Calculated properties

Formula & Space group & Theory & Electronic density of states at the Fermi level N(EF) [per eV per atom] \\
\hline
LaMgNi2 & Pnma & r2SCAN & 0.65 \\
Y4ScS4 & I4/m, tetragonal & r2SCAN & 0.63 \\
ScZr2Co3 & P-3m1, trigonal & r2SCAN & 0.42 \\
BaAuGa3 & Cmcm & r2SCAN & 0.35 \\